Calculated properties

CaZn₂IrO₆ (space group C2/c) was studied in r²SCAN, where its total magnetic moment per atom equals 0.00 μ_B/atom. Within r2SCAN+U, CsV3[BP2O8(OH)2]2·2H2O (space group C2/m) is found to have a total magnetic moment per atom of 0.15 μ_B/atom.